DFT results

Crystal; Space group; System; Method; Remark; Result
zincblende CdSe; -; hole-type charge carriers; HSE06 with spin–orbit coupling; -; "thermopower at 300 K for a doping level of 1e+18 cm⁻³ 501 uV/K; thermopower at 300 K for a doping level of 1e+19 cm⁻³ 306 uV/K; thermopower at 300 K for a doping level of 1e+20 cm⁻³ 132 uV/K; thermopower at 300 K for a doping level of 1e+21 cm⁻³ 44 uV/K"
rhombohedral ordered W0.5Mo0.5O3; R3m; hole-type charge carriers; HSE06 with spin–orbit coupling; -; "thermopower at 300 K for a doping level of 1e+18 cm⁻³ 754 uV/K; thermopower at 300 K for a doping level of 1e+19 cm⁻³ 555 uV/K; thermopower at 300 K for a doping level of 1e+20 cm⁻³ 358 uV/K; thermopower at 300 K for a doping level of 1e+21 cm⁻³ 163 uV/K"
monoclinic Ba2P7Cl; P21/m; negative charge carriers (e⁻); HSE06 with spin–orbit coupling; -; "thermopower at 300 K for a doping level of 1e+18 cm⁻³ -494 uV/K; thermopower at 300 K for a doping level of 1e+19 cm⁻³ -298 uV/K; thermopower at 300 K for a doping level of 1e+20 cm⁻³ -125 uV/K; thermopower at 300 K for a doping level of 1e+21 cm⁻³ -42 uV/K"
monoclinic Ag3P11; Cm; hole-type charge carriers; HSE06 with spin–orbit coupling; -; "thermopower at 300 K for a doping level of 1e+18 cm⁻³ 380 uV/K; thermopower at 300 K for a doping level of 1e+19 cm⁻³ 192 uV/K; thermopower at 300 K for a doping level of 1e+20 cm⁻³ 59 uV/K; thermopower at 300 K for a doping level of 1e+21 cm⁻³ 25 uV/K"
monoclinic LiHSO4; P21/c; hole-type charge carriers; r²SCAN with spin–orbit coupling; The holes are so heavy that they may hop rather than move in bands, which the calculation assumes; "thermopower at 300 K for a doping level of 1e+18 cm⁻³ 810 uV/K; thermopower at 300 K for a doping level of 1e+19 cm⁻³ 612 uV/K; thermopower at 300 K for a doping level of 1e+20 cm⁻³ 414 uV/K; thermopower at 300 K for a doping level of 1e+21 cm⁻³ 215 uV/K"
monoclinic BiSrO3; C2/c; negative charge carriers (e⁻); HSE06 with spin–orbit coupling; -; "thermopower at 300 K for a doping level of 1e+18 cm⁻³ -428 uV/K; thermopower at 300 K for a doping level of 1e+19 cm⁻³ -239 uV/K; thermopower at 300 K for a doping level of 1e+20 cm⁻³ -87 uV/K; thermopower at 300 K for a doping level of 1e+21 cm⁻³ -32 uV/K"
trigonal Bi4Mg5Ca; P-3m1; negative charge carriers (e⁻); HSE06 with spin–orbit coupling; -; "thermopower at 300 K for a doping level of 1e+18 cm⁻³ -66 uV/K; thermopower at 300 K for a doping level of 1e+19 cm⁻³ -100 uV/K; thermopower at 300 K for a doping level of 1e+20 cm⁻³ -116 uV/K; thermopower at 300 K for a doping level of 1e+21 cm⁻³ -16 uV/K"
rhombohedral GaSc3O6; R-3; hole-type charge carriers; HSE06 with spin–orbit coupling; -; "thermopower at 300 K for a doping level of 1e+18 cm⁻³ 732 uV/K; thermopower at 300 K for a doping level of 1e+19 cm⁻³ 534 uV/K; thermopower at 300 K for a doping level of 1e+20 cm⁻³ 338 uV/K; thermopower at 300 K for a doping level of 1e+21 cm⁻³ 157 uV/K"
triclinic Bi2Ba4O9; P-1; negative charge carriers (e⁻); r²SCAN with spin–orbit coupling; -; "thermopower at 300 K for a doping level of 1e+18 cm⁻³ -474 uV/K; thermopower at 300 K for a doping level of 1e+19 cm⁻³ -280 uV/K; thermopower at 300 K for a doping level of 1e+20 cm⁻³ -116 uV/K; thermopower at 300 K for a doping level of 1e+21 cm⁻³ -26 uV/K"
NbNiAs; Pnma; holes; HSE06 with spin–orbit coupling; -; "thermopower at 300 K for a doping level of 1e+18 cm⁻³ 12 uV/K; thermopower at 300 K for a doping level of 1e+19 cm⁻³ 13 uV/K; thermopower at 300 K for a doping level of 1e+20 cm⁻³ 18 uV/K; thermopower at 300 K for a doping level of 1e+21 cm⁻³ 35 uV/K"
hexagonal ZnTe; P6422; negative charge carriers (e⁻); HSE06 with spin–orbit coupling; -; "thermopower at 300 K for a doping level of 1e+18 cm⁻³ -302 uV/K; thermopower at 300 K for a doping level of 1e+19 cm⁻³ -171 uV/K; thermopower at 300 K for a doping level of 1e+20 cm⁻³ -66 uV/K"
rhombohedral GeSb2Se4; R-3m; negative charge carriers (e⁻); r²SCAN with spin–orbit coupling; The undoped crystal's own electrons and holes change the coefficient by 10 μV/K or more up to 10¹⁹ per cm³ at 600 K and up to 10¹⁹ at 900 K, and the second set's often at heavier doping and lower temperature too. Those values, of which some even have their sign reversed, hang on the gap, and on giving electrons and holes the same relaxation time. r2SCAN usually makes a gap too narrow. HSE06 gives these bands a gap of 0.30 eV; "thermopower at 300 K for a doping level of 1e+18 cm⁻³ -279 uV/K; thermopower at 300 K for a doping level of 1e+19 cm⁻³ -130 uV/K; thermopower at 300 K for a doping level of 1e+20 cm⁻³ -59 uV/K"